- MgTiAuZn in F-43m, on the lattice of MgZrAuZn: LDA lowest optical phonon at the zone centre (negative if imaginary) 93.18 cm⁻¹
- ordered W0.5Mo0.5Se2 in R3m: r2SCAN+rVV10 lowest optical phonon at the zone centre (negative if imaginary) 22.43 cm⁻¹
- Al5Co2Cu2Ir in C2/m: SevenNet-0 (machine-learned potential) lowest optical phonon at the zone centre (negative if imaginary) 30.92 cm⁻¹
- BeTe2Zn in Pmn2_1, uniaxial strain ε = -1.2% along [001]: r²SCAN lowest optical phonon at the zone centre (negative if imaginary) 55.72 cm⁻¹, mean electronic relative permittivity 7.369, long-wavelength refractive index (mean over directions) 2.715
- CdF6Na2Zn in Fm-3m: PET-MAD-S 1.6 (machine-learned potential) lowest optical phonon at the zone centre (negative if imaginary) -141.2 cm⁻¹
- GeHf3O8 in Immm: GGA-PBEsol lowest optical phonon at the zone centre (negative if imaginary) 46.87 cm⁻¹, mean electronic relative permittivity 4.829, long-wavelength refractive index (mean over directions) 2.197
- Cr3Ga2Mn in P4mm: MACE-MPA-0 (machine-learned potential) lowest optical phonon at the zone centre (negative if imaginary) 111.8 cm⁻¹
- Ge4SnS3Se2 in Imm2: GGA-PBEsol lowest optical phonon at the zone centre (negative if imaginary) -66.04 cm⁻¹
- CuPdScZn in F-43m: HSE lowest optical phonon at the zone centre (negative if imaginary) 99.31 cm⁻¹
- Cu3LiTe4Ti in P-43m, (111) biaxial strain, ε = +3%: GGA-PBEsol lowest optical phonon at the zone centre (negative if imaginary) 57.57 cm⁻¹, mean electronic relative permittivity 9.539, long-wavelength refractive index (mean over directions) 3.089
- AsGa2InN2 in Imm2, (001) biaxial strain, ε = +0.75%: MACE-MPA-0 (machine-learned potential) (remark: doubtful: it relaxed to a cell whose proportions differ from the given one's by over 8%) lowest optical phonon at the zone centre (negative if imaginary) 63.02 cm⁻¹
- Ag2SrTe2 in I4/mmm: PET-OMAD-S (machine-learned potential) lowest optical phonon at the zone centre (negative if imaginary) 67.28 cm⁻¹